Computed values

HSE06 gives BiSbSe₃ (Pnma, No. 62) a theoretical minimum vertical gap between the valence and conduction bands of 1.43 eV, a theoretical electronic band gap Eg with SOC included of 0.90 eV and a theoretical minimum vertical band gap in the presence of SOC of 0.94 eV.